Calculated properties

r2SCAN+rVV10 predicts that the interface between V(110) and Hf-terminated SrHfO3(010) has an interfacial separation of 1.45 Å. HSE06 + spin-orbit coupling predicts that Ca2As in #139 has a Seebeck tensor component Saa at 300 K without doping of -361 μV K⁻¹, a Seebeck tensor component Saa at 600 K without doping of -210 μV K⁻¹, a Seebeck tensor component Saa at 900 K without doping of -161 μV K⁻¹, a Seebeck tensor component Scc at 300 K without doping of 336 μV K⁻¹, a Seebeck tensor component Scc at 600 K without doping of 268 μV K⁻¹ and a Seebeck tensor component Scc at 900 K without doping of 172 μV K⁻¹. r2SCAN+rVV10 gives a film of cubic YPt2(110) on tetragonal AgAlTe2(110) (remark: this method failed a lab check: work of separation) a work per unit area to separate the interface into two free surfaces of 1.61 J m-2. r2SCAN meta-GGA predicts that Al8CuY2 in #123 has an elastic stiffness constant C11 of 163 GPa, an elastic stiffness constant C12 of 21.5 GPa, an elastic stiffness constant C13 of 51.0 GPa, an elastic stiffness constant C33 of 171 GPa, an elastic stiffness constant C44 of 52.4 GPa and an elastic stiffness constant C66 of 63.5 GPa. r2SCAN+rVV10 gives MgWSe4 in C2/c a lowest zone-center optical phonon frequency (negative if imaginary) of -36.55 cm-1. r2SCAN+rVV10 predicts that AuBa6P3 in #11 has an average Bader volume per Ba atom of 33.2 Å3, an average Bader volume per Au atom of 47.4 Å3 and an average Bader volume per P atom of 46.4 Å3. r2SCAN+rVV10 with HSE06 band edges predicts that Fm-3m Na2Te(110) on Fm-3m YN(100) has a valence band offset ΔEv (positive if lower in YN) of -0.632 eV and a conduction band offset ΔEc (positive if lower in YN) of 1.02 eV. HSE06 hybrid DFT gives Ta2Hg2O7 in #15 an E_form of -1.98 eV per atom. r2SCAN meta-GGA gives PdPt2Se4 in Fd-3m an electric field gradient Vzz at Pd of 0.00 ×10²¹ V/m², an electric field gradient Vzz at Se of -3.01 ×10²¹ V/m² and an asymmetry parameter of the electric field gradient at Se of 0.00. AMSET without the carriers' screening of phonons (r2SCAN's bands fitted to HSE06's, with spin-orbit coupling) gives Li2HfTiRhIrGeSi in R3m (temperature: 900, bands: hse06, carriers: holes, doping: 19) a Seebeck coefficient calculated with AMSET at 900 K and a hole concentration of 10¹⁹ cm⁻³ of 660 μV K⁻¹, a peak thermoelectric power factor (PF) for holes calculated with AMSET at 900 K of 71.4 μW/(cm K²), a peak thermoelectric power factor (PF) for holes along the most favorable axis calculated with AMSET at 900 K of 76.4 μW/(cm K²), a best-to-worst-axis S²σ ratio at 900 K from AMSET, at the hole concentration that maximises the best-axis S²σ of 1.1 and a maximum p-type thermoelectric figure of merit at 900 K (assumed κL) of 2.84. r2SCAN meta-GGA gives WHfCaO6 in #163 (for T = 300 K) a phonon thermal conductivity in the a direction inside one 100 nm grain of 3.9 W m-1 K-1, an intragrain lattice thermal conductivity along b for a grain size of 100 nm of 3.9 W m-1 K-1 and a lattice contribution to the thermal conductivity along c within one grain of size 100 nm of 1.8 W m-1 K-1. r2SCAN meta-GGA gives AlAgY4 in #123 an yttrium 4d density of states at the Fermi energy per eV per yttrium atom of 0.69, a silver 4d density of states at the Fermi energy per eV per silver atom of 0.054 and an aluminum 3p density of states at the Fermi energy per eV per aluminum atom of 0.27. r2SCAN meta-GGA gives AgPdMg4 in #216 an absorption cross section per unit volume of a small sphere in water from 400 to 700 nm of 14 μm²/μm³ and an absorption cross section per unit volume of a small sphere in water from 700 to 1350 nm of 3.2 μm²/μm³. r2SCAN meta-GGA gives Fe3Mn in #187 a hyperbolic spectral bandwidth Δ(ħω) of 0.00 eV and an average interband dielectric loss factor ε″ over the 800–2500 nm band of 21. r2SCAN meta-GGA gives the (110) surface of BaAl4O7 in C2/c (ending in AlO over O) a change in distance of the outermost O atoms from the slab midplane on relaxation of 0.04 Å and a change in distance of the outermost Al atoms from the slab midplane on relaxation of -0.49 Å. r2SCAN+rVV10 gives GaZnSrBa in #160 a nearest-neighbour bond length d(Zn–Ga) of 2.59 Å, a nearest-neighbour bond length d(Sr–Zn) of 3.29 Å and a nearest-neighbour bond length d(Ba–Ga) of 3.45 Å. r2SCAN meta-GGA gives LaMgAu4Sn2 in R-3m an elastic stiffness constant C11 of 125 GPa, an elastic stiffness constant C12 of 69.9 GPa, an elastic stiffness constant C13 of 61.6 GPa, an elastic stiffness constant C33 of 92.5 GPa, an elastic stiffness constant C44 of 5.6 GPa and an elastic stiffness constant C14 of -9.0 GPa. r2SCAN meta-GGA predicts that Zr6CuAg in I4/mmm has an electric field gradient Vzz at Cu of -3.14 ×10²¹ V/m², an asymmetry parameter of the electric field gradient at Cu of 0.00, a magnitude of the Cu quadrupole coupling constant of 16.7 MHz, a highest-frequency Cu NQR line of 8.34 MHz, an electric field gradient Vzz at Ag of -4.17 ×10²¹ V/m² and an asymmetry parameter of the electric field gradient at Ag of 0.00. r2SCAN+U gives MnInBF6 in #5 an electric field gradient Vzz at Mn of -12.7 ×10²¹ V/m², an asymmetry parameter of the electric field gradient at Mn of 0.13, a magnitude of the Mn quadrupole coupling constant of 102 MHz, a highest-frequency Mn NQR line of 30.4 MHz, an electric field gradient Vzz at In of 13.4 ×10²¹ V/m² and an asymmetry parameter of the electric field gradient at In of 0.36. r2SCAN+rVV10 gives Sb3Te7 in #166 an E_form of -0.05 eV per atom. r2SCAN+rVV10 predicts that a film of tetragonal Pd4Se(100) on hexagonal Hf(0001) has a work per unit area to separate the interface into two free surfaces of 5.11 J m-2, a minimum interfacial distance of 2.57 Å and a contact potential Vc of 0.176 eV. HSE06 hybrid DFT gives PuPb2NaBr8 in #2 a theoretical minimum direct band gap of 3.23 eV. r2SCAN meta-GGA gives columbite titania (for T = 600 K) a 3rd-order/2nd-order force ratio in percent for thermal displacements with classical statistics of 20, a four-phonon share of heat-carrying phonon scattering in per cent of 13 and an off-diagonal contribution to lattice thermal conductivity in percent of 27. r2SCAN meta-GGA gives a (010)-oriented Ag2SiTe2Se surface in #36 a surface energy of 0.20 J m-2. r2SCAN meta-GGA gives qatranaite (CaZn2(OH)6·2H2O) an electron effective mass of 0.48 m_0. r2SCAN+rVV10 gives BaGeS2 in #14 (for T = 600 K) a phonon thermal conductivity in the a direction inside one 100 nm grain of 0.61 W m-1 K-1, an intragrain lattice thermal conductivity along b for a grain size of 100 nm of 0.36 W m-1 K-1 and a lattice contribution to the thermal conductivity along c within one grain of size 100 nm of 0.63 W m-1 K-1. Boltzmann equation in the hybrid HSE06 predicts that orthorhombic barium silicide has a ratio of coherences' conductivity κC to total lattice thermal conductivity at 300 K (Boltzmann equation, HSE06) of 7.38 %, a highest-to-lowest directional ratio of lattice thermal conductivity κl at 300 K obtained by solving the BTE with HSE06 of 1.26, a lattice thermal conductivity along the least conductive direction at 300 K (BTE, HSE06) of 1.17 W m-1 K-1, a mean frequency-normalised phonon linewidth at 300 K from HSE06 Boltzmann transport of 2.62 % and a HSE06 lattice thermal conductivity κ_lat at 300 K, averaged over x, y and z of 1.32 W m-1 K-1. Experimentally, BaSi2 (Pnma) has a thermal conductivity of 1.55 W/(m K) (293 K, approximate). PET-OMat-S (machine-learned potential) gives CuV3N in #221 (at the lattice parameters of Co3CuN) a lowest zone-center optical phonon frequency (negative if imaginary) of 189.6 cm-1. r2SCAN meta-GGA gives Al2Pt9Mn in #123 an elastic stiffness constant C11 of 325 GPa, an elastic stiffness constant C12 of 198 GPa, an elastic stiffness constant C13 of 195 GPa, an elastic stiffness constant C33 of 329 GPa, an elastic stiffness constant C44 of 112 GPa and an elastic stiffness constant C66 of 114 GPa. PBEsol+SOC gives ZrLi4S4 in #121 a lowest zone-center optical phonon frequency (negative if imaginary) of 113.2 cm-1. r2SCAN meta-GGA gives VSbO5 in #2 a density ρ of 4.18 g/cm³ and an atomization energy per atom of 5.04 eV per atom. r2SCAN meta-GGA predicts that Ga3Ti2Hf2Lu2N3 in #36 has an E_form of -1.28 eV per atom.